DFT results

r2SCAN gives coulsellite (AlCaF14Mg3Na3) a shear modulus of 47.5 GPa, a Young's modulus E of 118 GPa, a Poisson's ratio of 0.25, a crystallographic density Dx of 3.05 g/cm^3, a bulk modulus of 78.5 GPa and an AU of 0.02.
r2SCAN+rVV10 predicts that trigonal Ca2NNa2 [P-3m1] has a shear modulus of 9 GPa and a Young's modulus E of 23 GPa.
r2SCAN predicts that Sc4IrAl3 [Pmmm] has a shear modulus of 51.4 GPa, a Young's modulus E of 131 GPa, a Poisson's ratio of 0.28, a crystallographic density Dx of 5.10 g/cm^3, a bulk modulus of 97.7 GPa and an AU of 4.3.
r2SCAN predicts that YZrFe4Si4 [P4/mmm] has a shear modulus of 73.7 GPa, a Young's modulus E of 188 GPa, a Poisson's ratio of 0.28, a crystallographic density Dx of 5.74 g/cm^3, a bulk modulus of 141 GPa and an AU of 1.2.
r2SCAN+rVV10 gives monoclinic Bi2ClInS4 [C2/m] a shear modulus of 28.3 GPa, a Young's modulus E of 71.3 GPa, a Poisson's ratio of 0.26, a crystallographic density Dx of 6.23 g/cm^3, a bulk modulus of 43.0 GPa and an AU of 1.1.
r2SCAN gives triclinic LiH2C5O4 [P-1] a shear modulus of 11.4 GPa, a Young's modulus E of 28.4 GPa, a Poisson's ratio of 0.25, a crystallographic density Dx of 1.76 g/cm^3, a bulk modulus of 11.9 GPa and an AU of 5.9.
r2SCAN gives tetragonal CMn3Mo [P-4m2] a shear modulus of 91 GPa and a Young's modulus E of 212 GPa.
r2SCAN gives orthorhombic AgAuO4Pd [Imma] a shear modulus of 22.0 GPa, a Young's modulus E of 62.3 GPa, a Poisson's ratio of 0.42, a crystallographic density Dx of 8.45 g/cm^3, a bulk modulus of 122 GPa and an AU of 4.0.
r2SCAN+rVV10 predicts that Sc7Zr2S11 [P-1] has a shear modulus of 58 GPa and a Young's modulus E of 144 GPa.
r2SCAN+rVV10 predicts that KAu3SnSi2Te6 [P312] has a shear modulus of 11 GPa and a Young's modulus E of 30 GPa.
r2SCAN gives monoclinic Ag3MnO8Pd3 [C2/m] a shear modulus of 24.8 GPa, a Young's modulus E of 68.1 GPa, a Poisson's ratio of 0.37, a crystallographic density Dx of 6.73 g/cm^3, a bulk modulus of 66.5 GPa and an AU of 11.
r2SCAN gives orthorhombic B4CoZr [Pbam] a shear modulus of 189 GPa, a Young's modulus E of 457 GPa, a Poisson's ratio of 0.21, a crystallographic density Dx of 6.15 g/cm^3, a bulk modulus of 262 GPa and an AU of 0.19.